Calculated properties

Cs5NaCl6 [C2/m] / r2SCAN+rVV10 / average Bader volume of Cs: 39.2 Å^3 / average Bader volume of Na: 10.9 Å^3 / average Bader volume of Cl: 39.2 Å^3
Na₂PdBr₆ [P2₁/c] / r2SCAN+rVV10 / average Bader volume of Na: 9.9 Å^3 / average Bader volume of Pd: 14.2 Å^3 / average Bader volume of Br: 33.7 Å^3
ScMgRhCu [F4̄3m] / DFT-r2SCAN / average Bader volume of Sc: 10.5 Å^3 / average Bader volume of Mg: 5.6 Å^3 / average Bader volume of Rh: 27.5 Å^3 / average Bader volume of Cu: 19.9 Å^3
C8H11NO2S [P-1] / r2SCAN+rVV10 / average Bader volume of C: 10.6 Å^3 / average Bader volume of H: 6.0 Å^3 / average Bader volume of O: 17.8 Å^3 / average Bader volume of N: 13.1 Å^3 / average Bader volume of S: 5.5 Å^3
ζ-V₄C₃ / DFT-r2SCAN / average Bader volume of V: 9.2 Å^3 / average Bader volume of C: 10.5 Å^3
In₃Sn [P4/mmm] / DFT-r2SCAN / average Bader volume of In: 25.8 Å^3 / average Bader volume of Sn: 28.7 Å^3
Tl₃IrF₇ [Cm] / r2SCAN+rVV10 / average Bader volume of Tl: 29.4 Å^3 / average Bader volume of Ir: 12.3 Å^3 / average Bader volume of F: 14.8 Å^3
Ti₁₃Sn₃ [Amm2] / DFT-r2SCAN / average Bader volume of Ti: 15.4 Å^3 / average Bader volume of Sn: 28.4 Å^3
GdHCl₂ [P6₃/mmc] / r2SCAN+rVV10 / average Bader volume of Gd: 15.3 Å^3 / average Bader volume of H: 7.1 Å^3 / average Bader volume of Cl: 28.8 Å^3
HfNiPt [P4/nmm] / DFT-r2SCAN / average Bader volume of Hf: 12.9 Å^3 / average Bader volume of Ni: 12.3 Å^3 / average Bader volume of Pt: 22.9 Å^3
K₂Ba(NO₂)₄ [C2/m] / DFT-r2SCAN / average Bader volume of K: 19.7 Å^3 / average Bader volume of Ba: 24.1 Å^3 / average Bader volume of N: 10.4 Å^3 / average Bader volume of O: 15.3 Å^3
Rb₃AlP₂ [Ibam] / r2SCAN+rVV10 / average Bader volume of Rb: 30.5 Å^3 / average Bader volume of Al: 7.1 Å^3 / average Bader volume of P: 44.1 Å^3
SnP₂Se₆ [R3] / r2SCAN+rVV10 / average Bader volume of Sn: 17.6 Å^3 / average Bader volume of P: 15.0 Å^3 / average Bader volume of Se: 31.1 Å^3
CsRbSnTeSe2 [C2/m] / r2SCAN+rVV10 / average Bader volume of Cs: 42.5 Å^3 / average Bader volume of Rb: 30.3 Å^3 / average Bader volume of Sn: 22.8 Å^3 / average Bader volume of Te: 56.9 Å^3 / average Bader volume of Se: 45.4 Å^3
SrHgZnF₆ [P3̄1c] / DFT-r2SCAN / average Bader volume of Sr: 17.9 Å^3 / average Bader volume of Hg: 18.9 Å^3 / average Bader volume of Zn: 8.5 Å^3 / average Bader volume of F: 16.0 Å^3
Ca2Rh5AlSi2 [P4/mbm] / DFT-r2SCAN / average Bader volume of Ca: 11.8 Å^3 / average Bader volume of Rh: 20.8 Å^3 / average Bader volume of Al: 8.6 Å^3 / average Bader volume of Si: 10.4 Å^3
SrSe2 [I4/mcm] / r2SCAN+rVV10 / average Bader volume of Sr: 19.0 Å^3 / average Bader volume of Se: 31.5 Å^3
Ni₂InSe₂S [Cc] / DFT-r2SCAN / average Bader volume of Ni: 14.1 Å^3 / average Bader volume of In: 20.0 Å^3 / average Bader volume of Se: 27.8 Å^3 / average Bader volume of S: 23.7 Å^3
TiVCu4Zn2 [P4/mmm] / DFT-r2SCAN / average Bader volume of Ti: 10.1 Å^3 / average Bader volume of V: 10.8 Å^3 / average Bader volume of Cu: 14.0 Å^3 / average Bader volume of Zn: 13.0 Å^3
NiAgAl₂ [P4/mmm] / DFT-r2SCAN / average Bader volume of Ni: 19.3 Å^3 / average Bader volume of Ag: 20.1 Å^3 / average Bader volume of Al: 8.1 Å^3
LaAlH₆ [R3̄m] / DFT-r2SCAN / average Bader volume of La: 19.8 Å^3 / average Bader volume of Al: 4.5 Å^3 / average Bader volume of H: 8.8 Å^3
Fr2Tl3Br5 [C2/m] / r2SCAN+rVV10 / average Bader volume of Fr: 44.5 Å^3 / average Bader volume of Tl: 34.6 Å^3 / average Bader volume of Br: 42.4 Å^3
YSc3Zn8 [P3m1] / DFT-r2SCAN / average Bader volume of Y: 16.1 Å^3 / average Bader volume of Sc: 12.7 Å^3 / average Bader volume of Zn: 18.9 Å^3
C₈H₅F₃N₂ [P3₂] / r2SCAN+rVV10 / average Bader volume of C: 9.5 Å^3 / average Bader volume of H: 5.9 Å^3 / average Bader volume of N: 14.3 Å^3 / average Bader volume of F: 14.9 Å^3